Simulation summary

According to r2SCAN, ordered SiTe₀.₅Se₀.₅ [R-3m] has a cell volume V (hexagonal axes) of 266.0 Å³ and a number of atoms in the cell of 12.
At the r2SCAN level, Al₃Fe₈ [R-3m] shows a cell volume V (hexagonal axes, Z = 3) of 401.3 Å³ and a volume per atom of 12.16 Å³.
At the PBEsol level, TiCuO₃ [Pnma] shows a cell volume V (Z = 4) of 194.4 Å³.
According to r2SCAN+rVV10, Au₂BeSiSe₄ [I-4] has a cell volume V (Z = 2) of 347.4 Å³ and a volume per atom of 21.71 Å³.
At the r2SCAN level, HfAlAgSe₄ [I-4] shows a cell volume V (14 atoms) of 391.7 Å³ and a volume per atom of 27.98 Å³.
According to PBE, ZnO has a cell volume V (4 atoms) of 49.65 Å³ and a volume per atom of 12.41 Å³.
At the r2SCAN level, Rb2TaMnF6 [Fm-3m] shows a cell volume V of 633.6 Å³ and a number of formula units Z of 4.
At the vdW-DF-cx level, CdCu₂S₄ [I4₁/a] shows a cell volume V of 499.8 Å³, a number of formula units Z of 4 and a volume per atom of 17.85 Å³.
At the HSE06 level, AgMo₄Nb₂Ti [C2/m] shows a cell volume V of 258.8 Å³, a number of atoms in the cell of 16 and a volume per atom of 16.18 Å³.
At the r2SCAN level, Hf₇Si [Pca2₁] shows a cell volume V of 1345 Å³ and a number of atoms in the cell of 64.
At the PBE level, NbAl₂LaO₇ [Cmcm] shows a cell volume V (Z = 4) of 534.8 Å³.
At the PET-OMat-S (machine-learned potential) level, beta-MgPd3 [Pm-3m] shows a cell volume V of 62.48 Å³ and a number of atoms in the cell of 4.